DFT results

Formula	Space group	System	Method	Result
Ga₃NP₂	Imm2	+1.6% biaxial strain in the (001) plane	DFT (PBEsol)	longest distance from Ga to its first shell of neighbours 2.353 Å; strain normal to the (001) plane -1.653 %
Ga₅AlP₂As₄	Pmm2	-	DFT (r2SCAN)	longest distance from Ga to its first shell of neighbours 2.445 Å